Calculated properties

Compound  Symmetry  Case  Functional  Result  expt.
Pd$_{2}$PtAu$_{9}$  #123  -  r2SCAN meta-GGA  heat of formation -0.05 eV/atom  -
Mn$_{3}$TeO$_{6}$  #148  -  Boltzmann equation in r2SCAN  off-diagonal share of the lattice thermal conductivity at 300 K from r2SCAN Boltzmann transport 14.75 %; mean fractional phonon linewidth ⟨Γ/ω⟩ at T = 300 K from r²SCAN 3.4 %  -
Sn$_{2}$Te$_{2}$Se  #12  -  r2SCAN+rVV10  bulk modulus B$_{0}$ 39 GPa  -
MnPd2In  Fm-3m  -0.75% biaxial strain in the (001) plane  WC  DOS near E$_{F}$ (about ±0.2 eV) 0.484 states/eV per atom; average Fermi velocity 6.973 10⁵ m/s; spin polarization P close to the Fermi level -22.16 %; largest local magnetic moment (spin contribution) 3.967 μB  unstrained MnPd2In (cubic, Fm-3m): ordered moment 4.3 μB (for Mn, 4.2 K)
film of GaF$_{3}$(01$\bar{1}$2) on HfO$_{2}$(010) (Pbca)  -  -  r2SCAN+rVV10  interface separation energy 2.08 J/m2; shortest nearest-neighbour distance across the interface 1.89 Å; interface dipole barrier 2.44 eV  -
ScMg2  P6/mmm  -  r2SCAN meta-GGA  plasma energy 4.56 eV; RMS Fermi velocity 4.67 ×10⁵ m/s; ρ·λ 12.4 ×10⁻¹⁶ Ω m²; ω$_{p}$,min 4.34 eV; maximum plasma frequency 4.97 eV; ρ × λ (best axis) 10.2 ×10⁻¹⁶ Ω m²  -
FeRh$_{2}$Zn  #123  -  r2SCAN with spin–orbit coupling  local orbital moment on Rh for spin quantisation along the a axis 0.030 μB  -
PdSi$_{3}$P$_{2}$  #1  -  HSE06 hybrid DFT  heat of formation -0.33 eV/atom  -